First-principles data

formula & space group & system & theory & remark & result \\
\hline
Ag1 Nb1 S4 Ta1 & P3m1, #156 & two-dimensional (2D) nanosheet, 1 layer & r2SCAN+D3(BJ)-ATM & - & cleavage energy 0.36 J/m² \\
Ca1 Fe1 O8 S2 & C2/m, #12 & - & r2SCAN+U shifted to the HSE06 gap & - & refractive index at 589 nm for light polarized at 4° to b 1.66; refractive index n at 10° from [100] (λ = 589 nm) 1.66; RI at 589 nm (close to the ab-plane normal) 1.68 \\
half-Heusler YPdSb & F-43m & - & DFT (r2SCAN) & - & elastic stiffness constant C11 154 GPa; elastic stiffness constant C12 66.4 GPa; elastic stiffness constant C44 50.3 GPa \\
Cu2InGaS4 & I-4 & - & r2SCAN+rVV10 & - & modulus of rigidity 32 GPa; elastic modulus (E) 84 GPa \\
Cs1 F1 Sn1 Te1 & P4mm, #99 & - & hybrid DFT (HSE06) & - & calculated bandgap 0.69 eV \\
Cs2 F6 Ti1 & Fm-3m, #225 & - & DFT (r2SCAN) & - & nearest-neighbour bond length d(Ti–F) 1.87 Å; nearest-neighbour bond length d(Cs–F) 3.22 Å \\
TaPt8Zn2 & C2/m & - & DFT (r2SCAN) & - & Im ε_inter at ħω = 0.5 eV 88; Im ε_inter at ħω = 0.75 eV 62; Im ε_inter at ħω = 1 eV 46; Im ε_inter at ħω = 1.25 eV 41; Im ε_inter at ħω = 1.5 eV 32; Im ε_inter at ħω = 2 eV 28 \\
bct In(101) on tetragonal MnPd(001) & - & - & r2SCAN+rVV10 & - & work of separation W_sep 2.66 J/m²; smallest cross-interface atomic separation 2.70 Å; work function difference (In minus MnPd) -0.596 eV \\
Mg4 Pd1 Rh1 Si2 & P-6m2, #187 & - & DFT (r2SCAN) & - & 4d-projected local density of states at the Fermi level per eV per rhodium atom 0.21; 4d-projected local density of states at the Fermi level per eV per palladium atom 0.10; 3p-projected local density of states at the Fermi level per eV per silicon atom 0.29 \\
Ag1 Ca1 Co1 Ge1 & P4/nmm, #129 & - & DFT (r2SCAN) & With all its spins parallel, the crystal lies 0.22 meV per spin above this order in r2SCAN, which is far less than in the model. So its spins don't follow the model, and none of these values can be relied on & mean-field estimate of the ordering temperature 40 K; paramagnetic Curie–Weiss temperature -148 K \\
Cd2 Te5 Zn3 & I-4m2, #119 & - & SCAN+rVV10 & - & electron effective mass 0.09 m0 \\
interface of AgSbO3 with Ba0.5Sr0.5TiO3, coherently strained to (001)-oriented Sr0.5Pb0.5TiO3 & - & - & a dielectric-dependent hybrid + SOC & - & barrier height for holes going from AgSbO3 to Ba0.5Sr0.5TiO3 0.368 eV; calculated bandgap of AgSbO3 0.939 eV; calculated bandgap of Ba0.5Sr0.5TiO3 3.29 eV \\
Fe1 Ni1 O12 V4 & C2, #5 & - & hybrid DFT (HSE06) & - & largest sphere-integrated Fe moment magnitude 3.44 μB; largest sphere-integrated Ni moment magnitude 1.72 μB \\
C14H8Br6 & P-1, #2 & - & r2SCAN+rVV10 & - & 2p-projected electron count per C site in the occupied bands 3.0; 1s-projected electron count per H site in the occupied bands 0.7; centre of gravity of the occupied H 1s states with respect to the top of the valence band -6.05 eV; 4p-projected electron count per Br site in the occupied bands 5.1; centre of gravity of the occupied Br 4p states with respect to the top of the valence band -2.39 eV \\
VCuZnAl & P4mm & - & DFT (r2SCAN) & - & Vzz(V) 0.36 ×10²¹ V/m²; (Vxx − Vyy)/Vzz at the V site 0.00; magnitude of CQ(V) 0.449 MHz; highest ν_NQR(V) 0.096 MHz; Vzz(Cu) 1.69 ×10²¹ V/m²; (Vxx − Vyy)/Vzz at the Cu site 0.00 \\
Cd3 In2 S6 & Cm, #8 & - & TASK & - & calculated bandgap 2.56 eV \\
Cu4 Pt2 Sr3 & C2/m, #12 & - & DFT (r2SCAN) & - & Im ε_inter at ħω = 3 eV 10; Im ε_inter at ħω = 5 eV 4.3 \\
BaAl2Sn2 & P4/nmm & - & hybrid DFT (HSE06) & - & calculated bandgap 0.00 eV \\
CuSe2 & Pnnm & (101) surface & DFT (r2SCAN) & - & Ead (intact CH4, r2SCAN) -0.07 eV \\
Nb1 O6 Ru1 Sr2 & I4/m, #87 & - & DFT (r2SCAN) & - & calculated band gap in the semiconducting spin channel 1.63 eV \\
CsCl-type KCl & - & - & r2SCAN+rVV10 and r2SCAN & - & electron Fröhlich parameter αe 3.47; electron-polaron binding energy Eb 96 meV; conduction-band polaron mass 0.85 m0; Fröhlich polaron coupling constant for holes 7.42; effective LO phonon energy ħω_LO 26 meV \\
I4/mmm MoSi2(110) on I4/mmm Pr2O2Te(103), fit 2 & - & - & r2SCAN+rVV10 with HSE06 band edges & this method failed a lab check: a barrier's change between two metals on one substrate; 4f levels left out & φBn 0.906 eV; φBp 1.34 eV \\
face-centered cubic Al(111) on hexagonal TlInS2(0001) & - & - & r2SCAN+rVV10 & this method failed a lab check: work of separation & work of separation W_sep 0.348 J/m² \\
amorphous Si62Sr38 oxynitride with 37% N & - & - & r2SCAN+rVV10 & a learned potential made the glass & dielectric constant (electronic part) 3.17; ε(0) 10.8 \\